Calculated properties

According to r2SCAN, FeCoB2 in Pmc21 has an energy above hull of 41 meV/atom, a states at Fermi level of 0.32 per eV per atom, an unenhanced Sommerfeld coefficient of 3.00 mJ/(mol K²) and a density of 7.27 g/cm³.
At the PBEsol+DMFT level, ordered MnSi₀.₅Ge₀.₅ in P2₁, No. 4 (biaxially strained by +0.8% in the (001) plane) shows an electronic heat capacity coefficient γ of 14.034 mJ/(mol K²).
According to r2SCAN, ErGeMn in Pnma, No. 62 has an energy above hull of 0.0 meV/atom, a states at Fermi level of 0.77 per eV per atom, an unenhanced Sommerfeld coefficient of 5.46 mJ/(mol K²), a density of 8.46 g/cm³ and a net moment without 4f moments of 0.00 μB per formula unit.
According to r2SCAN, AuMg₆Pd in I4/mmm, No. 139 has an energy above hull of 70 meV/atom, a cohesive energy of 2.58 eV/atom, a states at Fermi level of 0.28 per eV per atom, an unenhanced Sommerfeld coefficient of 5.20 mJ/(mol K²), a density of 4.85 g/cm³ and a formation energy with spin-orbit coupling of -0.359 eV/atom.
According to PBEsol+DMFT, SSeV in Cm, No. 8 has an electronic heat capacity coefficient γ of 11.967 mJ/(mol K²).
At the r2SCAN level, Ga₃Ir₄Mn in Pmmm, No. 47 shows an energy above hull of 9 meV/atom, a cohesive energy of 5.51 eV/atom, a states at Fermi level of 0.19 per eV per atom, an unenhanced Sommerfeld coefficient of 3.52 mJ/(mol K²), a density of 15.46 g/cm³ and a formation energy with spin-orbit coupling of -0.454 eV/atom.
According to r2SCAN, Co₂LaSi in P6₃/mmc, No. 194 has an energy above hull of 102 meV/atom, a cohesive energy of 4.89 eV/atom, a states at Fermi level of 0.80 per eV per atom, an unenhanced Sommerfeld coefficient of 7.52 mJ/(mol K²) and a density of 6.38 g/cm³.
At the r2SCAN level, Ba₃Ga₈In₃ in Immm, No. 71 shows an energy above hull of 95 meV/atom, a cohesive energy of 3.00 eV/atom, a states at Fermi level of 0.35 per eV per atom, an unenhanced Sommerfeld coefficient of 11.6 mJ/(mol K²) and a density of 6.28 g/cm³.